DFT results

According to r2SCAN+SOC, FeCoPt2 intermetallic [P4/mmm] has a magnetic anisotropy field H_K of 19 T, a hardness parameter κ of 2.70, an upper limit of the energy product of 325 kJ/m³ and a spin magnetization μ₀M of 1.28 T.